crystal  space group  functional  result
GeP3Te4Y8  R-3m  r2SCAN+rVV10  energy above hull (E_hull) 9 meV per atom; cohesive energy (E_coh) 5.45 eV/atom; D(EF) 0.34 per eV per atom; unrenormalized Sommerfeld coefficient γ0 12.8 mJ/(mol K²); density ρ 5.52 g/cm3; heat of formation with spin-orbit effects included -1.725 eV/atom
Ge2Ru2Sm  I4/mmm  r2SCAN meta-GGA  energy above hull (E_hull) 0.0 meV per atom; D(EF) 0.43 per eV per atom; unrenormalized Sommerfeld coefficient γ0 5.00 mJ/(mol K²); density ρ 9.20 g/cm3
Ba3CaSr6  P2_1/m  r2SCAN meta-GGA  energy above hull (E_hull) 0.0 meV per atom; cohesive energy (E_coh) 1.93 eV/atom; D(EF) 0.46 per eV per atom; unrenormalized Sommerfeld coefficient γ0 10.8 mJ/(mol K²); density ρ 2.81 g/cm3
CaS6Y4  Cmcm  r2SCAN meta-GGA  energy above hull (E_hull) 32 meV per atom; cohesive energy (E_coh) 5.66 eV/atom; D(EF) 0.29 per eV per atom; unrenormalized Sommerfeld coefficient γ0 7.5 mJ/(mol K²); density ρ 3.89 g/cm3
BaPd4Si4  I4/m  r2SCAN meta-GGA  energy above hull (E_hull) 0.0 meV per atom; cohesive energy (E_coh) 4.78 eV/atom; D(EF) 0.17 per eV per atom; unrenormalized Sommerfeld coefficient γ0 3.60 mJ/(mol K²); density ρ 6.81 g/cm3
Br2Cl4K2Rh  I4/mmm  r2SCAN+rVV10  energy above hull (E_hull) 35 meV per atom; cohesive energy (E_coh) 3.13 eV/atom; D(EF) 0.53 per eV per atom; unrenormalized Sommerfeld coefficient γ0 11.16 mJ/(mol K²); density ρ 3.44 g/cm3
InSnSr  P6_3/mmc  r2SCAN meta-GGA  energy above hull (E_hull) 0.0 meV per atom; cohesive energy (E_coh) 3.12 eV/atom; D(EF) 0.12 per eV per atom; unrenormalized Sommerfeld coefficient γ0 0.81 mJ/(mol K²); density ρ 5.63 g/cm3; heat of formation with spin-orbit effects included -0.636 eV/atom
BaCuLa2S5  I4/mcm  r2SCAN meta-GGA  energy above hull (E_hull) 46 meV per atom; cohesive energy (E_coh) 5.17 eV/atom; D(EF) 0.57 per eV per atom; unrenormalized Sommerfeld coefficient γ0 12.15 mJ/(mol K²); density ρ 4.94 g/cm3